Calculated properties

ordered Mg<sub>0.25</sub>Zn<sub>0.75</sub>S [P-43m], valence-band holes by HSE06 + SOC => maximum PF/τ at room temperature 18 ×10¹⁰ W/(m K² s), maximum PF/τ at 600 K 53 ×10¹⁰ W/(m K² s), maximum PF/τ at 900 K 90 ×10¹⁰ W/(m K² s)
LaAuZn<sub>2</sub>Si [Imm2] by r2SCAN => single-crystal elastic constant C44 59.6 GPa, single-crystal elastic constant C55 55.5 GPa, single-crystal elastic constant C66 38.5 GPa
V<sub>6</sub>Ni<sub>7</sub> [R-3m] by r2SCAN => volume per atom 11.8 Å^3/atom
Cu<sub>2</sub>MnSnTe<sub>4</sub> [I-42m] by r2SCAN+rVV10 => calculated smallest direct gap 0.27 eV, calculated electronic band gap E<sub>g</sub> with SOC included 0.15 eV
MgRh2 [P63/mmc] by r2SCAN => electronic density of states near the Fermi level (within about 0.4 eV) 0.744 states/eV per atom
La<sub>2</sub>NF<sub>2</sub> [P-3m1] by r2SCAN+rVV10 => minimum La–F interatomic distance 2.51 Å, minimum La–N interatomic distance 2.62 Å
Ti<sub>4</sub>WC<sub>4</sub>N [R-3m] by r2SCAN => EFG V<sub>zz</sub> (W) -10.2 ×10²¹ V/m², asymmetry parameter η of the W EFG tensor 0.00, EFG V<sub>zz</sub> (N) -0.36 ×10²¹ V/m², asymmetry parameter η of the N EFG tensor 0.00, unsigned quadrupole coupling constant (QCC) of N 0.180 MHz, max. NQR freq. (N) 0.135 MHz
Ti<sub>3</sub>WC<sub>4</sub> [C2/m] by PBEsol => elastic shear modulus 221 GPa, Young's modulus of elasticity 533 GPa
Tl<sub>2</sub>PbRuF<sub>8</sub> [P2/m] by r2SCAN => T<sub>N</sub> 6.8 K, mean-field ordering temperature 12 K, θ<sub>CW</sub> -12 K, bandwidth of the spin-wave dispersion 3.3 meV, fastest spin-wave speed 2.8 km s⁻¹, lowest magnon propagation speed 0.60 km s⁻¹
MnInSn<sub>2</sub>Se<sub>5</sub> [Cmc2<sub>1</sub>] by HSE06 => calculated band gap E<sub>g</sub> 0.00 eV
NbTi<sub>2</sub>Ru<sub>3</sub> [P4/mmm] by HSE06 => calculated band gap E<sub>g</sub> 0.00 eV
K2NiF4-type Sr<sub>2</sub>SnO<sub>4</sub> [I4/mmm], mobile electrons by r2SCAN + SOC => maximum PF/τ at room temperature 2.5 ×10¹⁰ W/(m K² s), maximum PF/τ at 600 K 7.0 ×10¹⁰ W/(m K² s), maximum PF/τ at 900 K 13 ×10¹⁰ W/(m K² s)
La3Zn3Si2Ge [R32] by HSE06 => E<sub>f</sub> -0.74 eV per atom
Cd4SSeTe2 [Pmm2] by PET-MAD-S 1.6 (machine-learned potential) => E<sub>f</sub> -0.53 eV per atom
Ba<sub>3</sub>Bi<sub>2</sub>O<sub>6</sub> [P-1] by r2SCAN => hole mass along an axis tilted 9° from [01−1] 3.0 m_0, hole mass along an axis tilted 2° from [111] 6.3 m_0, hole effective mass at 18° from the a* axis 19 m_0
monoclinic MgWO<sub>4</sub>, N-for-O substitution (N<sub>O</sub>), on the 4g position, fractional coordinates 0.28, 0.39, 0.06 by HSE06 (remark: further charges may be stable) => (+3/+1) transition level above the valence band 1.56 eV, (+3/+1) transition level below the conduction band 3.29 eV, (+1/0) donor level above the valence band 1.76 eV, (+1/0) donor level below the conduction band 3.09 eV, (0/-1) acceptor level above the valence band 2.16 eV, (0/-1) acceptor level below the conduction band 2.69 eV
Mn2SnS4 [Cmmm] by r2SCAN and PBEsol+U => position of the strongest infrared absorption band 178 cm⁻¹, IR intensity of the most intense mode 1139 km/mol, ΣI_IR 3036 km/mol, highest LO frequency of the IR-active modes 329 cm⁻¹
ScAlO<sub>3</sub> perovskite by vdW-DF-cx => E<sub>f</sub> -3.45 eV per atom
CdSe(2 0 1) [Pa-3] by r2SCAN => surface energy γ 0.40 J m-2
CaBiO<sub>2</sub>(NO<sub>3</sub>) [Imm2] by r2SCAN+rVV10 => number of electrons in occupied 6s states per Bi atom 1.7, DOS-weighted average of E − E<sub>VBM</sub> over occupied Bi 6s states -7.84 eV, number of electrons in occupied 6p states per Bi atom 1.4, DOS-weighted average of E − E<sub>VBM</sub> over occupied Bi 6p states -2.84 eV, number of electrons in occupied 2p states per N atom 1.8, DOS-weighted average of E − E<sub>VBM</sub> over occupied N 2p states -8.47 eV
Na3ZrV2Se6 [C2/m] by r2SCAN shifted to the HSE06 gap => calculated offset of the absorption onset above the band gap 0.07 eV, direct absorption onset at α = 10 μm⁻¹ 1.37 eV, direct optical absorption coefficient α at λ = 589 nm 0.26 per μm, theoretical maximum power conversion efficiency of a 0.5 μm thick solar cell from direct absorption 25.3 %
UMoB<sub>4</sub> [Cmmm] by r2SCAN => E<sub>f</sub> -0.58 eV per atom
CoSnTe [P21/c], on the lattice of RhSnTe by HSE06 => calculated band gap E<sub>g</sub> 0.23 eV
V<sub>6</sub>AlSn [Pm-3] by PBEsol => volume per atom 14.1 Å^3/atom
Ti<sub>4</sub>RuCu [P4/mmm] by r2SCAN (remark: metallic, and in good metals electrons carry most of the heat) => electron thermal conductivity k<sub>e</sub> at room temperature (WF law) 32 W/mK, bulk/shear modulus ratio 2.04, longitudinal sound velocity v<sub>L</sub> 6.21 km s⁻¹, sound velocity v<sub>T</sub> (shear mode) 3.38 km s⁻¹, v<sub>m</sub> 3.77 km s⁻¹, Debye temperature T<sub>D</sub> 453 K, theoretical minimum κ<sub>L</sub> 1.2 W/mK
La<sub>3</sub>Mn<sub>2</sub>Sb<sub>3</sub>O<sub>14</sub> [R-3m], neutral O-site vacancy (V<sub>O</sub>), Wyckoff site 18h, x = 0.15, y = 0.85, z = 0.44, oxygen-rich growth by r2SCAN+U => ΔM<sub>tot</sub> 0.0 μ_B
TaNb<sub>2</sub>Mo<sub>8</sub> [C2/m], biaxial ε<sub>∥</sub> = +2%, (001) plane by LDA => calculated band gap E<sub>g</sub> 0.00 eV
RbCrSe<sub>2</sub> [R3m], at T = 300 K by r2SCAN => median speed of heat-carrying phonons along the lowest-κ direction 1.6 km s⁻¹, κ-weighted median phonon lifetime for transport along the least conductive direction 12 ps
C<sub>18</sub>H<sub>8</sub>Se<sub>4</sub> [P2<sub>1</sub>/c] by revTPSS => average electron effective mass 3.25 m_0
BeCd<sub>2</sub>Te<sub>3</sub> [P3m1], biaxial ε<sub>∥</sub> = +2.4%, (0001) plane by r2SCAN => strain energy E<sub>s</sub> 8.059 meV/atom, average in-plane stress (σ<sub>xx</sub> + σ<sub>yy</sub>)/2 (tensile > 0) 1.688 GPa
C2H4AgN5O5 [Cc, no. 9] by r2SCAN+rVV10 => number of electrons in occupied 4d states per Ag atom 9.9, DOS-weighted average of E − E<sub>VBM</sub> over occupied Ag 4d states -1.21 eV, number of electrons in occupied 2p states per C atom 1.7, DOS-weighted average of E − E<sub>VBM</sub> over occupied C 2p states -7.20 eV, number of electrons in occupied 2p states per O atom 4.6, DOS-weighted average of E − E<sub>VBM</sub> over occupied O 2p states -3.85 eV
ordered Sr<sub>2</sub>LaAl<sub>0.5</sub>In<sub>0.5</sub>O [I4/mmm], constrained to the Ca<sub>4</sub>La<sub>2</sub>AlInO<sub>2</sub> lattice by HSE06 => calculated band gap E<sub>g</sub> 0.00 eV